{"compound": "Sr2NiZn2P3", "space_group": "P63/mmc", "system": "Au_Zn center, 1 in every 12 substituted", "method": "PBEsol", "remark": "doubtful: two programs disagree under PBEsol", "net spin moment of the cell [μB]": 0.555}
{"compound": "In2AlAs3", "space_group": "I-4m2", "system": "As on In's site", "method": "r²SCAN+rVV10 with HSE06 band edges", "unpaired electrons (charge +2)": 0.00, "unpaired electrons (charge +1)": 1, "unpaired electrons (charge 0)": 0.00}
{"compound": "amorphous As26S74", "method": "r²SCAN+rVV10", "remark": "a learned potential made the glass", "density [g/cm³]": 2.709, "Young's modulus [GPa]": 13.1, "mean coordination": 2.26, "mean bond length [Å]": 2.216, "formation energy [eV/atom]": -0.00166}
{"compound": "HfZrSe6", "space_group": "Pm", "method": "r²SCAN+rVV10", "elastic constant (C11) [GPa]": 102, "elastic constant (C12) [GPa]": 19.1, "elastic constant (C13) [GPa]": 9.4, "elastic constant (C22) [GPa]": 137, "elastic constant (C23) [GPa]": 17.0, "elastic constant (C33) [GPa]": 50.2}